r2SCAN predicts that LiMgH3 (Pnma, no. 62) has a computed smallest direct band-gap energy Eg,dir of 4.44 eV. HSE06 predicts that TlBa2NbO6 (Amm2, no. 38) has a computed smallest direct band-gap energy Eg,dir of 3.38 eV, a ρ_calc of 7.18 g/cm^3 and an E_compound − E_competing phases of 52 meV atom⁻¹. PBE predicts that Rb2Hg3Te4 (Ibam) has a computed smallest direct band-gap energy Eg,dir of 1.07 eV. HSE06 gives Cs2AgVS4 (Fddd, no. 70) a computed smallest direct band-gap energy Eg,dir of 2.59 eV. HSEsol predicts that CsAgWSe4 (I-4) has a computed smallest direct band-gap energy Eg,dir of 2.33 eV, a ρ_calc of 5.78 g/cm^3 and an E_compound − E_competing phases of 56 meV atom⁻¹. r2SCAN gives K2PdSe2 (Cmc2_1, no. 36) a computed smallest direct band-gap energy Eg,dir of 1.53 eV. HSE06 predicts that Cu2Si2O5 (P-1, no. 2) has a computed smallest direct band-gap energy Eg,dir of 3.81 eV. HSE06 predicts that CsAsSe2 (Cm, no. 8) has a computed smallest direct band-gap energy Eg,dir of 2.40 eV and a ρ_calc of 3.30 g/cm^3. HSE06 predicts that orthorhombic potassium cyanide (Pmmn, no. 59) has a computed smallest direct band-gap energy Eg,dir of 7.14 eV. HSE06 gives Li2Ho3F11 (P1, no. 1) (remark: 4f levels left out) a computed smallest direct band-gap energy Eg,dir of 9.34 eV. HSE06 predicts that BaBe2N2 (I4/mcm, no. 140) has a computed smallest direct band-gap energy Eg,dir of 2.38 eV. HSE06 predicts that Tl2Cu2SiSe4 (Ibam, no. 72) has a computed smallest direct band-gap energy Eg,dir of 1.64 eV. HSE06 gives LiSrAs (Pnma, no. 62) a computed smallest direct band-gap energy Eg,dir of 1.71 eV. HSE06 gives BaAg2GeSe4 (I222, no. 23) a computed smallest direct band-gap energy Eg,dir of 1.01 eV. In experiments on it, the band gap is 1.57 eV (orthorhombic). HSE06 predicts that RaHgTeS (Cmc21) has a computed smallest direct band-gap energy Eg,dir of 1.36 eV. HSE06 gives TlLaO2 (R-3m, no. 166) a computed smallest direct band-gap energy Eg,dir of 2.82 eV.